Formula & Space group & Functional & Result \\
\hline
CaRuPb2O6 & R-3 & r2SCAN & unit cell volume (hexagonal axes) 413.3 Å³; number of formula units Z 3; volume per atom 13.78 Å³ \\
Ag1 Co4 Cu1 & Amm2, orthorhombic & HSE06 & volume of the unit cell (12 atoms) 159.7 Å³; volume per atom 13.30 Å³ \\
Ag3 Bi2 Cs3 & R-3m, rhombohedral & r2SCAN & unit-cell volume (hexagonal axes, 24 atoms) 939.4 Å³ \\
Te4 Tl4 Zr1 & R-3, rhombohedral & r2SCAN+rVV10 & cell volume (hexagonal axes) 2650 Å³; number of formula units Z 9; volume per atom 32.72 Å³ \\
C1 Si1 Sn1 Zr1 & R3m, rhombohedral & rev-vdW-DF2 & unit cell volume (hexagonal axes) 210.9 Å³; number of atoms in the cell 12 \\
Ge2 O6 Zr1 & P-31m, trigonal & LDA & cell volume (Z = 1) 93.32 Å³; volume per atom 10.37 Å³ \\
Li1 Ni2 & Fd-3m, cubic & OFR2 & conventional cell volume (Z = 8) 282.5 Å³ \\
Ce4 Cu1 In2 Pt3 & Amm2, orthorhombic & PET-OMat-S (machine-learned potential) & cell volume 462.9 Å³; number of formula units Z 2 \\
C7 I2 Y1 & C2/m, monoclinic & r2SCAN & cell volume 711.6 Å³; number of formula units Z 4 \\
Cl9 La2 Y1 & P63, hexagonal & r2SCAN & unit cell volume 751.0 Å³; number of formula units Z 2 \\
CuZnAs & F-43m & PET-MAD-S 1.6 (machine-learned potential) & cell volume V 197.9 Å³; number of formula units Z 4 \\
Cl6 K2 Np1 Tl1 & P21/c, monoclinic & r2SCAN+rVV10 & conventional cell volume (20 atoms) 627.2 Å³; volume per atom 31.36 Å³ \\
C10H6Tl2F4N4 & C2/m, monoclinic & rVV10 & unit cell volume 645.5 Å³; number of formula units Z 2 \\
C1 Ge4 Si7 & P3m1, trigonal & GFN1-xTB (tight binding) & volume of the unit cell (Z = 1) 250.5 Å³ \\
Hf3 Pd2 Ta1 & P4mm, tetragonal & mBEEF & unit cell volume 109.9 Å³; number of atoms in the cell 6 \\
Ge1 Ni4 Si1 & P4/mmm, tetragonal & r2SCAN & conventional cell volume 75.99 Å³; number of atoms in the cell 6 \\
Al1 C1 Nb1 Ti1 & P-6m2, hexagonal & PET-OMAD-S (machine-learned potential) & cell volume V (Z = 2) 111.4 Å³; volume per atom 13.92 Å³ \\
Chevrel-phase Mo3Se4 & - & r2SCAN & unit cell volume (hexagonal axes, 42 atoms) 932.0 Å³ \\
N7 Nb6 Ta1 & P-6m2, hexagonal & PBE & unit cell volume 153.1 Å³; number of formula units Z 1; volume per atom 10.94 Å³ \\
InAlS3 & R32 & LDA & volume of the unit cell (hexagonal axes) 579.1 Å³; number of formula units Z 6 \\
Mn2 Se3 & R-3c, rhombohedral & r2SCAN & conventional cell volume (hexagonal axes) 633.3 Å³; number of atoms in the cell 30; volume per atom 21.11 Å³ \\
Ag1 La1 O4 Ti1 & P4/nmm, tetragonal & N12 & cell volume V 191.0 Å³; number of formula units Z 2 \\
Ru2 S5 Sr1 & C2/m, monoclinic & r2SCAN & volume of the conventional unit cell 662.4 Å³; number of formula units Z 4 \\
Na2TaNbO6 & C2 & PBE & unit cell volume (20 atoms) 280.0 Å³ \\